DFT results

Q: What does r²SCAN give for orthorhombic Ti12ZnSn3 (space group No. 47)?
A: The total spin moment per formula unit is 2.01 μB.

Task: estimate the HSE result for Sm3AgSiS7 (space group P63) (remark: 4f moments left out).
Answer: magnetic moment 0.00 μB per formula unit

Q: What does r²SCAN give for rhombohedral Eu3GdAl8 (space group No. 160)?
A: The magnetic moment per formula unit is 0.00 μB.

Task: estimate the r2SCAN+U result for orthorhombic Sr4La2Fe2Ga2O13 (space group No. 65).
Answer: total magnetic moment per formula unit 0.00 μB

Q: What does WC give for cubic ZnMn2Se4 (space group No. 227)?
A: The net magnetisation is 7.96 μB per formula unit.

Q: What does r²SCAN give for tetragonal Li3RhAl4 (space group No. 139)?
A: The magnetic moment is 0.00 μB per formula unit.

Task: estimate the GGA-PBE result for CdCoTe2 (space group R3m) (remark: not the ground state).
Answer: magnetic moment 1.82 μB per formula unit

Q: What does r²SCAN give for orthorhombic Sr2ScCoO5 (space group No. 46)?
A: The magnetic moment is 0.00 μB/formula unit.

Task: estimate the r²SCAN result for rhombohedral Y6ReO12 (space group No. 148).
Answer: magnetic moment 1.00 μB per formula unit

Q: What does r²SCAN give for tetragonal ThPt2Si2 (space group No. 129)?
A: The magnetic moment is 0.00 μB per formula unit.

Q: What does r2SCAN+U give for MgInMoO4 (space group Imma)?
A: The magnetic moment per formula unit is 0.00 μB.

Task: estimate the HSE result for monoclinic Na2MnH2O (space group No. 9).
Answer: magnetic moment per formula unit 0.00 μB

Q: What does vdW-DF-C09 give for rhombohedral Mn3Si (trimanganese silicide) (space group No. 166) (remark: another spin order may be lower)?
A: The total magnetization per formula unit is 5.04 Bohr magnetons.

Q: What does r²SCAN give for FePt5As (space group P4/mmm)?
A: The magnetic moment is 0.00 μB per formula unit.

Task: estimate the HSE result for CaZnO2 (space group P4/mmm).
Answer: magnetic moment 0.00 μB/formula unit

Task: estimate the HSE result for tetragonal Pb2TiRuO6 (space group No. 87) (remark: another spin order may be lower).
Answer: net magnetic moment 2.0 μB/formula unit

Task: estimate the r2SCAN+U result for monoclinic FeGa2CrO6 (space group No. 7).
Answer: magnetic moment 0.00 μB per formula unit

Q: What does r²SCAN give for orthorhombic AgNb3O8 (space group No. 72)?
A: The total magnetic moment is 0.00 μB/formula unit.

Q: What does GGA-PBE give for cubic KIrO3 (space group No. 227)?
A: The magnetic moment per formula unit is 0.37 μB.

Q: What does r²SCAN give for Ba2PdC4 (space group I4/mmm)?
A: The total magnetic moment is 0.00 μB per formula unit.

Task: estimate the GGA-PBE result for D019 Fe3Ga.
Answer: magnetic moment per formula unit 6.63 μB

Task: estimate the GGA-PBE result for tetragonal MoBeSi (space group No. 129).
Answer: total magnetic moment 0.00 μB/formula unit

Q: What does r2SCAN+rVV10 give for tetragonal Cs2Au2BrCl5 (space group No. 107)?
A: The magnetic moment per formula unit is 0.00 μB.

Q: What does r2SCAN+rVV10 give for triclinic Hg7Cd4MoTe8S4 (space group No. 1)?
A: The total spin moment is 0.00 μB per formula unit.